DFT results

| Crystal | Symmetry | Functional | Result |
|---|---|---|---|
| Tl(0001)/WO₃(010) (monoclinic tungsten trioxide structure) | - | r2SCAN+rVV10 | interface distance d_int 1.74 Å |
| MnPt3 | I4/mmm | r2SCAN meta-GGA | calculated energy gap 0.00 eV |
| SrBi3Fe3TiO12 | R3 | r2SCAN+U | hydrostatic pressure coefficient of the energy gap -6.9 meV/GPa; calculated band-gap deformation potential dE_g/d ln V 0.78 eV; normalized volume derivative of the magnetic moment, (V/M)(dM/dV) 0.12; K 112 GPa |
| RbCsMgBr₂Cl₂ | I4mm, tetragonal | HSE06 hybrid DFT | calculated energy gap 5.50 eV |